Ba3Ta2CrO9 in P-3m1, trigonal was studied in r²SCAN+rVV10, where its cell volume V (Z = 1) equals 197.4 Å³ and its volume per atom equals 13.16 Å³.